Simulation summary

TiNbRu2 (space group P4/mmm, #123); DFT-PBE; total spin moment: 0.00 μB per formula unit